DFT results

Crystal & Symmetry & Theory & Remark & Result \\
\hline
Ag5PS4Te2 & Amm2 & DFT-r2SCAN & - & ρ 5.71 g/cc \\
Ca2CoO3 & Immm & PET-OMat-S (machine-learned potential) & without LO-TO splitting & maximum zone-center phonon frequency (no LO-TO splitting) 708 cm^-1 \\